Calculated properties

Q: What does r²SCAN give for FeCoP4 (P2/m)?
A: The volume is 13 Å³ per atom.

Task: estimate the HSE06 result for interstitial Ag in melt-quenched amorphous Zr–O (33.3 at.% Zr and 66.7 at.% O) (⟨…⟩ over sites) (remark: this method failed its lab check; a learned potential made the glass).
Answer: effective correlation energy U (charge +1) 3.34 eV and effective correlation energy U (charge 0) -0.37 eV

Task: estimate the r²SCAN+U result for Mg2CoTa2O8 (C2/c).
Answer: electron density of states mass 6.7 m_e, effective density of conduction states at 300 K 4.3e+20 per cm³, distance to the next conduction band of its spin 0.00 eV, distance to the conduction bottom of the other spin 0.49 eV, hole mass 6.6 m_e and hole density of states mass 3.8 m_e

Q: What does r²SCAN+rVV10 give for In3Se4 (R-3m)?
A: The bulk modulus is 41 GPa.

Task: estimate the r²SCAN+rVV10 result for La4SnAs2Se (P2/m).
Answer: elastic constant (C44) 51.5 GPa, elastic constant (C55) 52.6 GPa, elastic constant (C66) 39.8 GPa, elastic constant (C15) -20.8 GPa, elastic constant (C25) 20.8 GPa and elastic constant (C35) -1.6 GPa

Q: What does r²SCAN+D3(BJ) give for RaBi2O6 (P-31m)?
A: The lowest optical phonon at the zone centre (negative if imaginary) is 72.48 cm⁻¹, the mean electronic relative permittivity is 3.971 and the long-wavelength refractive index (mean over directions) is 1.993.

Q: What does HSE06 give for RbPd2H (Fd-3m)?
A: The theoretical band gap is 1.2 eV.

Task: estimate the HSE06 result for α-Ga4GeO8 (C2/m).
Answer: theoretical least direct gap 4.27 eV and theoretical band gap with spin-orbit coupling 4.25 eV

Task: estimate the r²SCAN+rVV10 shifted to the HSE06 gap result for Li2AgOsCl8 (P-1).
Answer: theoretical onset above band gap 0.06 eV, onset of direct absorption at 10 per μm 0.88 eV, direct absorption at 589 nm 10 per μm and efficiency of an ideal solar cell 0.5 μm thick by direct absorption 22.7 %

Q: What does r²SCAN+rVV10 give for PtAuBi2 (P-3m1)?
A: The bulk modulus is 100 GPa.

Task: estimate the r²SCAN result for Heusler Ru2MnGa (Fm-3m).
Answer: unscreened plasma energy of free electrons 2.97 eV, lowest plasmon 7.60 eV, sunlight absorbed by an opaque piece 40 %, daylight through a 10 nm film 14 % and mean interband ε2 from 800 to 2500 nm 46

Q: What does r²SCAN give for Ba2Pd6AgB (R-3m)?
A: The permittivity at 633 nm (ε1) is 0.08 and the permittivity at 633 nm (ε2) is 22.